crystal	theory	remark	result
P42/mnm CoF2(110) on I-42d AgAlS2(110)	r2SCAN+rVV10 with HSE06 band edges	-	valence-band offset (film minus the substrate) -1.17 eV; conduction-band offset (film minus the substrate) 0.61 eV
zinc-blende beryllium telluride (110) deposited on tetragonal cadmium silicon arsenide (110)	r2SCAN+rVV10 with HSE06 band edges	not checked against measurements	valence-band offset (film minus the substrate) -0.15 eV; conduction-band offset (film minus the substrate) 0.78 eV
tetragonal BaCu2O2(100) deposited on cubic silicon(110), lattice match 4	r2SCAN+rVV10 with HSE06 band edges	-	valence-band offset (film minus the substrate) -0.826 eV; conduction-band offset (film minus the substrate) 0.643 eV
F-43m AlP(111)B on P63mc ZnS(0001)A [4H polytype], fit 2	r2SCAN+rVV10 with HSE06 band edges	-	valence-band offset (film minus the substrate) 0.234 eV; conduction-band offset (film minus the substrate) -0.942 eV
monoclinic gallium(III) selenide (010) deposited on cubic lanthanum hafnate (110)	r2SCAN+rVV10 with HSE06 band edges	-	valence-band offset (film minus the substrate) 2.09 eV; conduction-band offset (film minus the substrate) -1.76 eV
tetragonal zinc silicon arsenide (110) deposited on cubic barium fluoride (110)	r2SCAN+rVV10 with HSE06 band edges	-	valence-band offset (film minus the substrate) 3.60 eV; conduction-band offset (film minus the substrate) -3.55 eV
P3121 GeO2(10-11) on Pnma P2O5(100)	r2SCAN+rVV10 with HSE06 band edges	-	valence-band offset (film minus the substrate) 0.59 eV; conduction-band offset (film minus the substrate) -1.58 eV
cubic lead selenide (100) deposited on trigonal SrMg2N2(0001)	r2SCAN+rVV10 with HSE06 band edges	-	valence-band offset (film minus the substrate) 0.19 eV
C2/c Y2SiO5(11-1) on P63/mmc LiO(10-10)	r2SCAN+rVV10 with HSE06 band edges	-	valence-band offset (film minus the substrate) -0.93 eV; conduction-band offset (film minus the substrate) 1.26 eV
orthorhombic NdRhO3(100) deposited on hexagonal zinc oxide (10-10)	r2SCAN+rVV10 with HSE06 band edges	4f levels left out	valence-band offset (film minus the substrate) 1.17 eV; conduction-band offset (film minus the substrate) 0.911 eV
PbFCl-type lanthanum fluorosulfide (001) deposited on cubic sodium chloride (100)	r2SCAN+rVV10 with HSE06 band edges	-	valence-band offset (film minus the substrate) 1.82 eV; conduction-band offset (film minus the substrate) -2.52 eV
F-43m InP(110) on P-4m2 AlGaAs2(100) [zincblende (110)]	DFT-HSE06	not checked against measurements	valence-band offset (film minus the substrate) -0.14 eV; conduction-band offset (film minus the substrate) -0.51 eV